First-principles data

compound, symmetry, case, method, remark, result
monoclinic TaLaO4, -, La-on-Ta antisite defect (La_Ta), r2SCAN with HSE06 band edges, further charges may be stable, "PL FWHM (300 K, electron capture, initial charge -1) 0.82 eV"
diamond (C), -, Pd on a lattice site (Pd_C), r2SCAN with HSE06 band edges, -, "PL FWHM (300 K, electron capture, initial charge +1) 0.41 eV"
Ba2Sc2B4O11, "C2/c, No. 15", substitutional K impurity at the Ba site (K_Ba), r2SCAN with HSE06 band edges, further charges may be stable, "PL FWHM (300 K, electron capture, initial charge 0) 0.84 eV"
trigonal K2GeF6, -, K vacancy (V_K), r2SCAN with HSE06 band edges, further charges may be stable, "PL FWHM (300 K, electron capture, initial charge 0) 0.90 eV"
monazite-type VLaO4, -, "substitutional Cl impurity at the O site (Cl_O), atomic position 4e: 0.34, 0.61, 0.02", r2SCAN with HSE06 band edges, further charges may be stable, "PL FWHM (300 K, hole capture, initial charge 0) 0.66 eV"
ordered Cd0.5Zn0.5S, "P-4m2, No. 115", S self-interstitial (S_i), r2SCAN with HSE06 band edges, -, "PL FWHM (300 K, electron capture, initial charge +1) 0.37 eV"